DFT results

BN (space group Fmm2), at 2 GPa; rev-vdW-DF2; directionally averaged hole effective mass (harmonic mean): 0.912 m₀
zinc-blende CdTe (space group F-43m), at 1 GPa; DFT (PBEsol); directionally averaged hole effective mass (harmonic mean): 0.143 m₀ [expt.: CdTe (F-43m) at ambient pressure: hole mass = 0.63 m_e]
GaScN2 (space group R3m); DFT (PBE); directionally averaged hole effective mass (harmonic mean): 0.832 m₀
rutile SnO2 (space group P42/mnm); GLLB-SC; directionally averaged hole effective mass (harmonic mean): 1.754 m₀
ordered Hf0.5Ti0.5O2 (space group Pmmm), -1.5% axial strain in the [010] direction; DFT (PBE); directionally averaged hole effective mass (harmonic mean): 2.179 m₀; energy relative to the unstrained structure: 3.426 meV atom⁻¹; σ_uniaxial (tensile > 0): -5.980 GPa
B2NP (space group P3m1), under biaxial strain of -0.75% in the (0001) plane; DFT (PBE) (remark: doubtful: the gap is so narrow that the bands may be inverted); directionally averaged hole effective mass (harmonic mean): 0.317 m₀
ordered Cd0.25Zn0.75O (space group Cm); DFT (PBEsol) (remark: doubtful: the gap is so narrow that the bands may be inverted); directionally averaged hole effective mass (harmonic mean): 0.193 m₀
2H-SiC (space group P63mc); GFN1-xTB (tight binding); directionally averaged hole effective mass (harmonic mean): 1.056 m₀ [expt.: SiC (α, hexagonal, P63mc): hole mass = 1 m_e]
rock-salt BaSe (space group Fm-3m); rSCAN; directionally averaged hole effective mass (harmonic mean): 0.526 m₀
BaFBr (space group P4/nmm), lattice fixed to that of BaFCl; DFT (PBEsol); directionally averaged hole effective mass (harmonic mean): 0.994 m₀
CaMg2Sb2 (space group P-3m1); DFT (PBEsol); directionally averaged hole effective mass (harmonic mean): 0.207 m₀
zinc-blende HfC (space group F-43m); DFT (LDA) (remark: doubtful: the gap is so narrow that the bands may be inverted); directionally averaged hole effective mass (harmonic mean): 1.072 m₀